Calculated properties

1. CuIrTeO6 in P-31c: HSE06 electron mass in the lightest direction 0.47 m_e, electron mass in the heaviest direction 2.9 m_e, electron density of states mass 0.52 m_e, effective density of conduction states at 300 K 9.5e+18 per cm³, hole mass 2.1 m_e, hole mass in the lightest direction 1.8 m_e
2. Bi2MnSe4 in C2/m: HSE06 electron mass in the lightest direction 0.16 m_e, electron mass in the heaviest direction 0.74 m_e, electron density of states mass 0.51 m_e, effective density of conduction states at 300 K 9.2e+18 per cm³, hole mass 0.67 m_e, hole mass in the lightest direction 0.51 m_e